Calculated properties

compound; space group; system; theory; remark; result
ZnSnAsP; R3m; holes; r2SCAN+SOC; The undoped crystal's own electrons and holes change the coefficient by 10 μV/K or more up to 10¹⁹ per cm³ at 600 K and up to 10¹⁹ at 900 K, and the second set's often at heavier doping and lower temperature too. Those values, of which some even have their sign reversed, hang on the gap, and on giving electrons and holes the same relaxation time. r2SCAN usually makes a gap too narrow. HSE06 gives these bands a gap of 0.57 eV; "Seebeck coefficient (1e+18 cm⁻³ doping, 900 K) -112 uV/K; Seebeck coefficient (1e+19 cm⁻³ doping, 900 K) 76 uV/K; Seebeck coefficient (1e+20 cm⁻³ doping, 900 K) 231 uV/K; Seebeck coefficient (1e+21 cm⁻³ doping, 900 K) 86 uV/K"
hafnium diarsenide; Pnma; CB electrons; r2SCAN+SOC; The undoped crystal's own electrons and holes change the coefficient by 10 μV/K or more up to 10²¹ per cm³ at 300 K, up to 10²¹ at 600 K and up to 10²¹ at 900 K, and the second set's often at heavier doping and lower temperature too. Those values hang on the overlap, and on giving electrons and holes the same relaxation time. r2SCAN can close a real gap; "Seebeck coefficient (1e+18 cm⁻³ doping, 900 K) -10 uV/K; Seebeck coefficient (1e+19 cm⁻³ doping, 900 K) -11 uV/K; Seebeck coefficient (1e+20 cm⁻³ doping, 900 K) -17 uV/K; Seebeck coefficient (1e+21 cm⁻³ doping, 900 K) -48 uV/K"
CdHgS2; R3m; mobile holes (h⁺); r2SCAN+SOC; The undoped crystal's own electrons and holes change the coefficient by 10 μV/K or more up to 10¹⁸ per cm³ at 600 K and up to 10¹⁹ at 900 K, and the second set's often at heavier doping and lower temperature too. Those values, of which some even have their sign reversed, hang on the gap, and on giving electrons and holes the same relaxation time. r2SCAN usually makes a gap too narrow. HSE06 gives these bands a gap of 1.11 eV; "Seebeck coefficient (1e+18 cm⁻³ doping, 900 K) -119 uV/K; Seebeck coefficient (1e+19 cm⁻³ doping, 900 K) 419 uV/K; Seebeck coefficient (1e+20 cm⁻³ doping, 900 K) 328 uV/K; Seebeck coefficient (1e+21 cm⁻³ doping, 900 K) 149 uV/K"
LiN3·H2O; P63/mcm; CB electrons; HSE06+SOC; -; "Seebeck coefficient (1e+18 cm⁻³ doping, 900 K) -691 uV/K; Seebeck coefficient (1e+19 cm⁻³ doping, 900 K) -493 uV/K; Seebeck coefficient (1e+20 cm⁻³ doping, 900 K) -296 uV/K; Seebeck coefficient (1e+21 cm⁻³ doping, 900 K) -111 uV/K"
AsFO; Cc; mobile holes (h⁺); HSE06+SOC; -; "Seebeck coefficient (1e+18 cm⁻³ doping, 900 K) 767 uV/K; Seebeck coefficient (1e+19 cm⁻³ doping, 900 K) 569 uV/K; Seebeck coefficient (1e+20 cm⁻³ doping, 900 K) 371 uV/K; Seebeck coefficient (1e+21 cm⁻³ doping, 900 K) 177 uV/K"
cesium hexaiodotellurate; Fm-3m; mobile holes (h⁺); HSE06+SOC; -; "Seebeck coefficient (1e+18 cm⁻³ doping, 900 K) 744 uV/K; Seebeck coefficient (1e+19 cm⁻³ doping, 900 K) 547 uV/K; Seebeck coefficient (1e+20 cm⁻³ doping, 900 K) 349 uV/K; Seebeck coefficient (1e+21 cm⁻³ doping, 900 K) 148 uV/K"
Ag2BiScSe4; P2/m; CB electrons; r2SCAN+SOC; The undoped crystal's own electrons and holes change the coefficient by 10 μV/K or more up to 10¹⁸ per cm³ at 600 K and up to 10¹⁹ at 900 K, and the second set's often at heavier doping and lower temperature too. Those values hang on the gap, and on giving electrons and holes the same relaxation time. r2SCAN usually makes a gap too narrow. HSE06 gives these bands a gap of 0.70 eV; "Seebeck coefficient (1e+18 cm⁻³ doping, 900 K) -36 uV/K; Seebeck coefficient (1e+19 cm⁻³ doping, 900 K) -372 uV/K; Seebeck coefficient (1e+20 cm⁻³ doping, 900 K) -276 uV/K; Seebeck coefficient (1e+21 cm⁻³ doping, 900 K) -107 uV/K"
Cs2LiO4P; Cmc21; CB electrons; HSE06+SOC; -; "Seebeck coefficient (1e+18 cm⁻³ doping, 900 K) -531 uV/K; Seebeck coefficient (1e+19 cm⁻³ doping, 900 K) -335 uV/K; Seebeck coefficient (1e+20 cm⁻³ doping, 900 K) -153 uV/K"
Bi3SbTe6; P21/m; CB electrons; HSE06+SOC; -; Seebeck coefficient (1e+20 cm⁻³ doping, 900 K) -208 uV/K
Ag2S6Sc2Ti; P-31m; CB electrons; r2SCAN+SOC; The undoped crystal's own electrons and holes change the coefficient by 10 μV/K or more up to 10¹⁸ per cm³ at 600 K and up to 10¹⁹ at 900 K, and the second set's often at heavier doping and lower temperature too. Those values, of which some even have their sign reversed, hang on the gap, and on giving electrons and holes the same relaxation time. r2SCAN usually makes a gap too narrow. HSE06 gives these bands a gap of 1.23 eV; "Seebeck coefficient (1e+18 cm⁻³ doping, 900 K) 189 uV/K; Seebeck coefficient (1e+19 cm⁻³ doping, 900 K) -213 uV/K; Seebeck coefficient (1e+20 cm⁻³ doping, 900 K) -328 uV/K; Seebeck coefficient (1e+21 cm⁻³ doping, 900 K) -153 uV/K"
rocksalt potassium bromide; Fm-3m; CB electrons; HSE06+SOC; -; "Seebeck coefficient (1e+18 cm⁻³ doping, 900 K) -512 uV/K; Seebeck coefficient (1e+19 cm⁻³ doping, 900 K) -316 uV/K; Seebeck coefficient (1e+20 cm⁻³ doping, 900 K) -138 uV/K"
BiSe2; C2/m; electrons; r2SCAN+SOC; The undoped crystal's own electrons and holes change the coefficient by 10 μV/K or more up to 10¹⁹ per cm³ at 600 K and up to 10¹⁹ at 900 K, and the second set's often at heavier doping and lower temperature too. Those values hang on the gap, and on giving electrons and holes the same relaxation time. r2SCAN usually makes a gap too narrow. HSE06 gives these bands a gap of 0.45 eV; "Seebeck coefficient (1e+18 cm⁻³ doping, 900 K) -51 uV/K; Seebeck coefficient (1e+19 cm⁻³ doping, 900 K) -128 uV/K; Seebeck coefficient (1e+20 cm⁻³ doping, 900 K) -155 uV/K"
CdMg3Se4; P-43m; mobile holes (h⁺); r2SCAN+SOC; -; "Seebeck coefficient (1e+18 cm⁻³ doping, 900 K) 758 uV/K; Seebeck coefficient (1e+19 cm⁻³ doping, 900 K) 560 uV/K; Seebeck coefficient (1e+20 cm⁻³ doping, 900 K) 364 uV/K; Seebeck coefficient (1e+21 cm⁻³ doping, 900 K) 183 uV/K"
zirconium triselenide; P21/m; CB electrons; HSE06+SOC; -; "Seebeck coefficient (1e+18 cm⁻³ doping, 900 K) -572 uV/K; Seebeck coefficient (1e+19 cm⁻³ doping, 900 K) -483 uV/K; Seebeck coefficient (1e+20 cm⁻³ doping, 900 K) -289 uV/K; Seebeck coefficient (1e+21 cm⁻³ doping, 900 K) -125 uV/K"
Ag2AlF5; Immm; electrons; HSE06+SOC; -; "Seebeck coefficient (1e+18 cm⁻³ doping, 900 K) -567 uV/K; Seebeck coefficient (1e+19 cm⁻³ doping, 900 K) -370 uV/K; Seebeck coefficient (1e+20 cm⁻³ doping, 900 K) -183 uV/K"
bismuth sulphate; R-3; mobile holes (h⁺); r2SCAN+SOC; The holes are so heavy that they may hop rather than move in bands, which the calculation assumes; "Seebeck coefficient (1e+18 cm⁻³ doping, 900 K) 841 uV/K; Seebeck coefficient (1e+19 cm⁻³ doping, 900 K) 642 uV/K; Seebeck coefficient (1e+20 cm⁻³ doping, 900 K) 444 uV/K; Seebeck coefficient (1e+21 cm⁻³ doping, 900 K) 244 uV/K"
Ag2CdS3SeSi; Cm; CB electrons; r2SCAN+SOC; -; "Seebeck coefficient (1e+18 cm⁻³ doping, 900 K) -435 uV/K; Seebeck coefficient (1e+19 cm⁻³ doping, 900 K) -244 uV/K; Seebeck coefficient (1e+20 cm⁻³ doping, 900 K) -92 uV/K"
AlPSeZn; R3m; CB electrons; HSE06+SOC; -; "Seebeck coefficient (1e+18 cm⁻³ doping, 900 K) -624 uV/K; Seebeck coefficient (1e+19 cm⁻³ doping, 900 K) -427 uV/K; Seebeck coefficient (1e+20 cm⁻³ doping, 900 K) -238 uV/K; Seebeck coefficient (1e+21 cm⁻³ doping, 900 K) -103 uV/K"
Be3F9RbZn; P-6c2; mobile holes (h⁺); HSE06+SOC; The holes are so heavy that they may hop rather than move in bands, which the calculation assumes; "Seebeck coefficient (1e+18 cm⁻³ doping, 900 K) 853 uV/K; Seebeck coefficient (1e+19 cm⁻³ doping, 900 K) 654 uV/K; Seebeck coefficient (1e+20 cm⁻³ doping, 900 K) 456 uV/K; Seebeck coefficient (1e+21 cm⁻³ doping, 900 K) 255 uV/K"
LaO9V3; C2221; CB electrons; r2SCAN+SOC; The electrons are so heavy that they may hop rather than move in bands, which the calculation assumes; "Seebeck coefficient (1e+18 cm⁻³ doping, 900 K) -806 uV/K; Seebeck coefficient (1e+19 cm⁻³ doping, 900 K) -607 uV/K; Seebeck coefficient (1e+20 cm⁻³ doping, 900 K) -409 uV/K; Seebeck coefficient (1e+21 cm⁻³ doping, 900 K) -213 uV/K"
BaCr2O8Zn; R-3; CB electrons; r2SCAN+SOC; The electrons are so heavy that they may hop rather than move in bands, which the calculation assumes; "Seebeck coefficient (1e+18 cm⁻³ doping, 900 K) -850 uV/K; Seebeck coefficient (1e+19 cm⁻³ doping, 900 K) -652 uV/K; Seebeck coefficient (1e+20 cm⁻³ doping, 900 K) -453 uV/K; Seebeck coefficient (1e+21 cm⁻³ doping, 900 K) -255 uV/K"
N6ScW2Y; C2/c; CB electrons; HSE06+SOC; -; "Seebeck coefficient (1e+18 cm⁻³ doping, 900 K) -719 uV/K; Seebeck coefficient (1e+19 cm⁻³ doping, 900 K) -521 uV/K; Seebeck coefficient (1e+20 cm⁻³ doping, 900 K) -324 uV/K; Seebeck coefficient (1e+21 cm⁻³ doping, 900 K) -140 uV/K"
calcium magnesium nitride; P-3m1; CB electrons; HSE06+SOC; -; "Seebeck coefficient (1e+18 cm⁻³ doping, 900 K) -497 uV/K; Seebeck coefficient (1e+19 cm⁻³ doping, 900 K) -307 uV/K; Seebeck coefficient (1e+20 cm⁻³ doping, 900 K) -177 uV/K"
gamma-C2S; -; CB electrons; r2SCAN+SOC; -; "Seebeck coefficient (1e+18 cm⁻³ doping, 900 K) -570 uV/K; Seebeck coefficient (1e+19 cm⁻³ doping, 900 K) -373 uV/K; Seebeck coefficient (1e+20 cm⁻³ doping, 900 K) -187 uV/K"